First-principles data

With r²SCAN+U+rVV10, we obtain for the rubidium cobalt palladium bromide RbCo2PdBr8 (space group #2) an energy above the convex hull of 92 meV atom⁻¹ and a calculated density of 4.58 g/cc.

With r²SCAN, we obtain for the Ba-Mg-Ir-Al compound BaMg2IrAl (space group #123) an elastic stiffness C11 of 150 GPa, an elastic stiffness C12 of 6.6 GPa, an elastic stiffness C13 of 11.8 GPa, an elastic stiffness C33 of 189 GPa, an elastic stiffness C44 of 17.0 GPa and an elastic stiffness C66 of 16.2 GPa.

Calculations on a Sn-for-As substitution in strontium zinc arsenide Sr2Zn2As3 (space group #12) (site 4i at 0.43 0 0.38) with r²SCAN with HSE06 band edges yield a number of unpaired electrons in the +1 charge state of 0.00, a number of unpaired electrons in the 0 charge state of 1 and a number of unpaired electrons in the -1 charge state of 0.00.

With r²SCAN, we obtain for a neutral Zr vacancy defect (site 2 of 5) in Zr-Ag-Al compound Zr12AgAl3 (space group #123) (32-atom cell) a density of states N(E) averaged over approximately E_F ± 0.4 eV of 0.895 states/eV per atom.

With r²SCAN+rVV10 shifted to the HSE06 gap, we obtain for AgS2O6Cl2 (space group P-1) a n(589 nm) at 49° from the b axis of 1.72, a n (λ = 589 nm, E at 39° to c) of 2.12 and a refractive index at 589 nm for light polarized at 8° to a of 3.15.

With r²SCAN, we obtain for Y6C2PS3 (space group C2/m) a width of the hyperbolic region of 0.00 eV and an average interband dielectric loss factor ε″ over the 800–2500 nm band of 0.72.

Calculations on the holmium iridium oxide Ho5Ir2O12 (space group #12) with r²SCAN (remark: 4f levels left out) yield a DOS at E_F with SOC of 0.08 per eV per atom.

Calculations on Ce on Si's site in diamond cubic Si (space group Fd-3m) with r²SCAN with HSE06 band edges yield a transition level ε(0/-) measured from the VBM of 0.90 eV and a transition level ε(0/-) measured down from the CBM of 0.24 eV.